Calculated properties

crystal, symmetry, method, result
2H-CuO2Y, -, r2SCAN, unit cell volume (Z = 2) 122.5 Å³
Gd3In, "Pm-3m, no. 221", r2SCAN, unit cell volume (Z = 1) 116.7 Å³
S2Te3Zn5, "R3m, no. 160", Stillinger-Weber (force field), "unit cell volume (hexagonal axes, 30 atoms) 750.1 Å³"
La, R-3m, LDA, "unit cell volume (hexagonal axes, 15 atoms) 481.6 Å³; volume per atom 32.11 Å³"
MnO2Rb, "C2/m, no. 12", r2SCAN+U+rVV10, unit cell volume (Z = 2) 112.0 Å³
C5Ta4Ti, "Immm, no. 71", r2SCAN, unit cell volume (Z = 2) 219.4 Å³; volume per atom 10.97 Å³
Tl3AsSe2S, Cm, LDA, unit cell volume (Z = 2) 365.1 Å³
CuCd2AlS4, I-4, HSE06, unit cell volume 349.0 Å³; number of atoms in the cell 16; volume per atom 21.81 Å³
zinc-blende SZn, "F-43m, no. 216", r2SCAN, unit cell volume 156.3 Å³; number of atoms in the cell 8
wurtzite InP, "P6_3mc, no. 186", r2SCAN, unit cell volume 103.0 Å³; number of atoms in the cell 4
AsGa4P6Sb3, "R3m, no. 160", PBEsol, unit cell volume (hexagonal axes) 1024 Å³; number of formula units Z 3
CaO9V4, "P4/n, no. 85", HSE06, unit cell volume 352.8 Å³; number of atoms in the cell 28; volume per atom 12.60 Å³
LiO6RuSb2, "R3, no. 146", rVV10, "unit cell volume (hexagonal axes, Z = 3) 377.7 Å³"
NbTe4W, "P-6m2, no. 187", rev-vdW-DF2, unit cell volume 156.0 Å³; number of atoms in the cell 6
MoRu, P-3m1, r2SCAN, unit cell volume (4 atoms) 58.60 Å³
In2Ga2AsBi3, Pmm2, r2SCAN, unit cell volume (8 atoms) 261.0 Å³